Computed values

Formula & Space group & Theory & Result \\
\hline
InSb$_{2}$Se$_{3}$ & P$\bar{3}$m1 & r2SCAN+rVV10 & In 5s projected DOS at the Fermi level (states/eV per In atom) 0.004; In 5p projected DOS at the Fermi level (states/eV per In atom) 0.002; Sb 5s projected DOS at the Fermi level (states/eV per Sb atom) 0.002; Sb 5p projected DOS at the Fermi level (states/eV per Sb atom) 0.020; Se 4p projected DOS at the Fermi level (states/eV per Se atom) 0.007 \\
Co$_{7}$Nb & Fm$\bar{3}$m & DFT-r2SCAN & Nb 4d projected DOS at the Fermi level (states/eV per Nb atom) 0.21; Co 3d projected DOS at the Fermi level (states/eV per Co atom) 0.73 \\
Ag6AuSn & Pmm2 & DFT-r2SCAN & Ag 4d projected DOS at the Fermi level (states/eV per Ag atom) 0.047; Au 5d projected DOS at the Fermi level (states/eV per Au atom) 0.054; Sn 5s projected DOS at the Fermi level (states/eV per Sn atom) 0.091; Sn 5p projected DOS at the Fermi level (states/eV per Sn atom) 0.55 \\
Y6Pd13Ga4 & Im-3m & DFT-r2SCAN & Y 4d projected DOS at the Fermi level (states/eV per Y atom) 0.57; Pd 4d projected DOS at the Fermi level (states/eV per Pd atom) 0.15; Ga 4s projected DOS at the Fermi level (states/eV per Ga atom) 0.039; Ga 4p projected DOS at the Fermi level (states/eV per Ga atom) 0.59 \\
GaSr$_{5}$Zn$_{4}$ & P4/mmm & DFT-r2SCAN & Sr 4d projected DOS at the Fermi level (states/eV per Sr atom) 0.68; Zn 3d projected DOS at the Fermi level (states/eV per Zn atom) 0.004; Ga 4s projected DOS at the Fermi level (states/eV per Ga atom) 0.039; Ga 4p projected DOS at the Fermi level (states/eV per Ga atom) 0.72 \\
Br$_{5}$La$_{4}$Re & C2/m & r2SCAN+rVV10 & La 5d projected DOS at the Fermi level (states/eV per La atom) 0.81; La 4f projected DOS at the Fermi level (states/eV per La atom) 0.079; Re 5d projected DOS at the Fermi level (states/eV per Re atom) 0.29; Br 4p projected DOS at the Fermi level (states/eV per Br atom) 0.054 \\
AgGa$_{2}$Pd$_{2}$ & P4/mbm & DFT-r2SCAN & Pd 4d projected DOS at the Fermi level (states/eV per Pd atom) 0.23; Ag 4d projected DOS at the Fermi level (states/eV per Ag atom) 0.038; Ga 4s projected DOS at the Fermi level (states/eV per Ga atom) 0.052; Ga 4p projected DOS at the Fermi level (states/eV per Ga atom) 0.36 \\
Co$_{4}$Ga$_{3}$Zr & R$\bar{3}$m & DFT-r2SCAN & Zr 4d projected DOS at the Fermi level (states/eV per Zr atom) 0.26; Co 3d projected DOS at the Fermi level (states/eV per Co atom) 0.32; Ga 4s projected DOS at the Fermi level (states/eV per Ga atom) 0.024; Ga 4p projected DOS at the Fermi level (states/eV per Ga atom) 0.12 \\
NNb$_{2}$O$_{5}$Sr$_{2}$ & P4/mmm & DFT-r2SCAN & Sr 4d projected DOS at the Fermi level (states/eV per Sr atom) 0.034; Nb 4d projected DOS at the Fermi level (states/eV per Nb atom) 0.82; O 2p projected DOS at the Fermi level (states/eV per O atom) 0.037; N 2p projected DOS at the Fermi level (states/eV per N atom) 0.017 \\
Ca$_{2}$Ge$_{3}$Ir$_{2}$Zn & Cm & DFT-r2SCAN & Ca 3d projected DOS at the Fermi level (states/eV per Ca atom) 0.31; Ir 5d projected DOS at the Fermi level (states/eV per Ir atom) 0.47; Zn 3d projected DOS at the Fermi level (states/eV per Zn atom) 0.013; Ge 4s projected DOS at the Fermi level (states/eV per Ge atom) 0.041; Ge 4p projected DOS at the Fermi level (states/eV per Ge atom) 0.37 \\
Pb & Fm-3m & DFT-r2SCAN & Pb 6s projected DOS at the Fermi level (states/eV per Pb atom) 0.056; Pb 6p projected DOS at the Fermi level (states/eV per Pb atom) 0.42 \\
AuMg$_{8}$Pt$_{2}$ & Immm & DFT-r2SCAN & Pt 5d projected DOS at the Fermi level (states/eV per Pt atom) 0.13; Au 5d projected DOS at the Fermi level (states/eV per Au atom) 0.047 \\
Ni$_{2}$Pt & C2/m & DFT-r2SCAN & Ni 3d projected DOS at the Fermi level (states/eV per Ni atom) 1.42; Pt 5d projected DOS at the Fermi level (states/eV per Pt atom) 0.52 \\
MnCu4Zn3 & R-3m & DFT-r2SCAN & Mn 3d projected DOS at the Fermi level (states/eV per Mn atom) 0.62; Cu 3d projected DOS at the Fermi level (states/eV per Cu atom) 0.084; Zn 3d projected DOS at the Fermi level (states/eV per Zn atom) 0.009 \\
Ca$_{8}$In & I4/mmm & DFT-r2SCAN & Ca 3d projected DOS at the Fermi level (states/eV per Ca atom) 0.52; In 5s projected DOS at the Fermi level (states/eV per In atom) 0.010; In 5p projected DOS at the Fermi level (states/eV per In atom) 0.48 \\
Al$_{3}$Au$_{7}$ & P6$_{3}$mc & DFT-r2SCAN & Au 5d projected DOS at the Fermi level (states/eV per Au atom) 0.091; Al 3p projected DOS at the Fermi level (states/eV per Al atom) 0.41 \\